DFT results

- RaSrY4O8 in #26: r²SCAN mean Bader charge (Ra) 1.54 e, mean Bader charge (Sr) 1.58 e, mean Bader charge (Y) 2.19 e, mean Bader charge (O) -1.49 e